LaTa3O9 (Pnma), (001) surface, ending in 2 Ta over O, from the bulk band edges by DFT (r2SCAN) → surface ionization energy 5.9 eV
CaYO2(O2) (Cm), (010) surface plane by DFT (r2SCAN) → surface ionization energy 4.8 eV
ZnMnSi2O6 (C2/c), (110) surface plane, terminated by O over Mn, from the bulk band edges by r2SCAN+U → surface ionization energy 6.4 eV
CuBiO3 (P21/c), (001) surface plane, 16.7-Å-thick slab by HISS → surface ionization energy 6.7 eV
BaZnS2 (Pnma), (101) surface plane, terminated by Ba over Zn, from the bulk band edges by hybrid DFT (HSE06) → surface ionization energy 5.2 eV
NaCl-type CsF, (210) surface plane, terminated by CsF over CsF, from the bulk band edges by hybrid DFT (HSE06) → surface ionization energy 6.7 eV
InGa3Ge2S2 (Pc), (010) surface by DFT (r2SCAN) → surface ionization energy 5.2 eV
Rb2TeO2F4 (C2/m), (110) surface plane, 5.2-Å-thick slab by HISS → surface ionization energy 7.4 eV